Computed values

HSE06+SOC predicts that conduction electrons in CaBeB<sub>2</sub>O<sub>5</sub> [P2<sub>1</sub>/c, No. 14] has a 900 K Seebeck coefficient when doped to 1e+18 carriers per cubic centimeter of -624 μV/K, a 900 K Seebeck coefficient when doped to 1e+19 carriers per cubic centimeter of -426 μV/K, a 900 K Seebeck coefficient when doped to 1e+20 carriers per cubic centimeter of -239 μV/K and a 900 K Seebeck coefficient when doped to 1e+21 carriers per cubic centimeter of -104 μV/K.